Calculated properties

InGa₂PSb₂ (I4̄m2, #119) | PET-MAD-S 1.6 (machine-learned potential) | volume of the unit cell: 332.0 Å³ | number of atoms in the cell: 12
BaSrCaWO₆ (I4̄, #82) | r2SCAN | unit cell volume (Z = 2): 288.8 Å³ | volume per atom: 14.44 Å³
WC-type VN (P-6m2) | PBE | cell volume V: 17.20 Å³ | number of formula units Z: 1
VCuAl (P4/nmm, #129) | PET-MAD-S 1.6 (machine-learned potential) | unit cell volume: 79.26 Å³ | number of formula units Z: 2
VSi (P2₁3, #198) | LDA | volume of the conventional unit cell (Z = 4): 101.8 Å³
HfTiMoN3 (I4mm) | PBEsol | cell volume V: 123.7 Å³ | number of formula units Z: 2
CeTa₂Ru₃ (P4/mmm, #123) | r2SCAN | unit-cell volume: 103.9 Å³ | number of formula units Z: 1
MgLaNi₂P₂ (P3̄m1, #164) | HSE12s | conventional cell volume: 94.69 Å³ | number of atoms in the cell: 6
CuV₂(P₂O₇)₂ (P2₁/c, #14) | r²SCAN+U | conventional cell volume (Z = 2): 540.5 Å³ | volume per atom: 12.87 Å³
La₄Zn₄AlIn₃ (Pm, #6) | MACE-MPA-0 (machine-learned potential) | conventional cell volume: 301.4 Å³ | number of formula units Z: 1
CsSnI₂Br (P4/mmm, #123) | PBE | cell volume V: 234.6 Å³ | number of atoms in the cell: 5
AlB₂O₄(OH) (P2₁/c, #14) | r2SCAN | unit cell volume (Z = 4): 262.1 Å³
tetragonal perovskite BaTiO₃ | r2SCAN | volume of the unit cell (5 atoms): 65.49 Å³
Sc₃SeTe₂ (Immm, #71) | AM05 | unit cell volume (12 atoms): 275.7 Å³
Pb₂NiWO₆ (Fm3̄m, #225) | PBEsol | volume of the unit cell: 492.1 Å³ | number of formula units Z: 4
CeCo₂As₂ (I4/mmm, #139) | r2SCAN | conventional cell volume: 165.8 Å³ | number of atoms in the cell: 10
Rb2CdSnTe4 (I-42m) | PET-MAD-S 1.6+D3(BJ) (machine-learned potential) | cell volume V: 573.4 Å³ | number of formula units Z: 2
W3CrO12 (Pmm2) | SevenNet-l3i5 (machine-learned potential) | cell volume V (Z = 1): 225.5 Å³
wurtzite SiC | GFN1-xTB (tight binding) | volume of the conventional unit cell (4 atoms): 45.27 Å³
Pb₂CdSeTe₂ (Imm2, #44) | LDA | cell volume V: 342.3 Å³ | number of atoms in the cell: 12 | volume per atom: 28.52 Å³
MoPt5 (P-62m) | PBEsol | unit cell volume: 89.82 Å³ | number of formula units Z: 1
Zn₆S₂Te₃Se (P1, #1) | SevenNet-l3i5+D3(BJ) (machine-learned potential) | cell volume V (12 atoms): 290.2 Å³ | volume per atom: 24.19 Å³
HfNbTi2N4 (Cmmm) | PBEsol | unit cell volume: 163.4 Å³ | number of formula units Z: 2
Y₅AsSe₄ (Immm, #71) | r2SCAN | unit cell volume (20 atoms): 480.8 Å³ | volume per atom: 24.04 Å³
GaSnBi₂ (Fm3̄m, #225) | PBEsol | unit cell volume: 422.8 Å³ | number of formula units Z: 4
tetragonal γ-LiAlO₂ | RPBE | cell volume V (16 atoms): 177.6 Å³ | volume per atom: 11.10 Å³
Mg34SiTe36 (Pm) | r²SCAN+rVV10 | cell volume: 2371 Å³ | number of atoms in the cell: 71
SrV₂O₆ (C2/c, #15) | r2SCAN | cell volume (36 atoms): 635.4 Å³
ZnCdAl₂Cl₈ (P1, #1) | r²SCAN+D3(BJ) | volume of the conventional unit cell: 313.9 Å³ | number of atoms in the cell: 12 | volume per atom: 26.16 Å³
FeScO₃ (Cm, #8) | r2SCAN | unit cell volume: 341.1 Å³ | number of atoms in the cell: 30 | volume per atom: 11.37 Å³
Fe₄GeSi (P3m1, #156) | r2SCAN | unit-cell volume: 70.50 Å³ | number of atoms in the cell: 6
CrMnZnAl₉ (P6̄m2, #187) | PBE | unit cell volume: 191.0 Å³ | number of formula units Z: 1